| Crystal | Symmetry | Functional | Result |
|---|---|---|---|
| rhombohedral sodium osmium chloride (NaOsCl₆) | #148 | r²SCAN+rVV10 | volume of the unit cell (hexagonal axes) 582.0 Å³; number of formula units Z 3; volume per atom 24.25 Å³ |
| tetra-auricupride (CuAu) | - | rVV10+SOC | cell volume 30.53 Å³; number of formula units Z 1 |
| AlGaTeSe | P3m1 | PBE+D4 | unit-cell volume (8 atoms) 218.3 Å³ |
| orthorhombic Sr₃Zn₂Al₉ intermetallic | #71 | DFT-r2SCAN | unit cell volume (Z = 2) 598.9 Å³; volume per atom 21.39 Å³ |
| monoclinic TaNCl₂ | #11 | r²SCAN+rVV10 | unit cell volume (Z = 2) 195.3 Å³; volume per atom 24.41 Å³ |
| 2Ha-tantalum(IV) selenide | - | rVV10 | unit cell volume 138.4 Å³; number of atoms in the cell 6; volume per atom 23.06 Å³ |
| EuZnSi | Immm | MACE-MPA-0 (machine-learned potential) | unit cell volume (Z = 4) 268.1 Å³ |
| tetragonal potassium sodium bismuth oxide (KNa₂BiO₄) | #121 | PBEsol+D3(BJ) | volume of the conventional unit cell (16 atoms) 256.0 Å³ |
| rhombohedral chromium zirconium selenide (CrZrSe₃) | #148 | DFT-r2SCAN | cell volume (hexagonal axes, Z = 6) 678.9 Å³; volume per atom 22.63 Å³ |
| AlGaN2 | P-4m2 | DFT-PBE | unit cell volume 89.57 Å³; number of formula units Z 2 |
| tetragonal Sn₂Hf₂Ca₃SrO₁₂ | #81 | DFT-PBEsol | volume of the unit cell 256.5 Å³; number of formula units Z 1 |
| GeSi2N4 | I-42d | PET-OMat-S (machine-learned potential) | unit-cell volume (Z = 4) 290.2 Å³ |
| tetragonal strontium aluminum zirconium oxide (SrAl₂ZrO₆) | #123 | r²SCAN+rVV10 | unit-cell volume 99.38 Å³; number of formula units Z 1 |
| triclinic potassium sodium neptunium bromide (KNaNp₂Br₈) | #2 | r²SCAN+U | unit cell volume 444.5 Å³; number of atoms in the cell 12 |
| tetragonal rubidium lithium mercury selenide (RbLiHgSe₂) | #119 | DFT-r2SCAN | conventional cell volume 273.4 Å³; number of atoms in the cell 10; volume per atom 27.34 Å³ |
| hexagonal yttrium trihydroxide | - | r²SCAN+rVV10 | unit-cell volume (14 atoms) 118.7 Å³; volume per atom 8.480 Å³ |